With DFT-r2SCAN, we obtain for CsSrH2F (P4/mmm) a unit cell volume of 112.0 Å³, a number of formula units Z of 1 and a volume per atom of 22.39 Å³.
Calculations on Nb$_2$S$_3$Te (P3m1) with vdW-DF-C09 yield a unit cell volume of 122.7 Å³, a number of formula units Z of 1 and a volume per atom of 20.44 Å³.
Calculations on double perovskite LiLa$_2$RuO$_6$ with DFT-r2SCAN yield a unit cell volume of 245.3 Å³ and a number of formula units Z of 2.
Calculations on K$_2$NaGaH$_6$ (Fm$\bar{3}$m) with DFT-PBEsol yield a unit cell volume of 516.1 Å³ and a number of atoms in the cell of 40.